DFT results

Q: What does optPBE-vdW give for barium tungsten gallium oxide (Ba2WGaO6) (Fm-3m, #225)?
A: The volume of the conventional unit cell is 533.4 Å³ and the number of atoms in the cell is 40.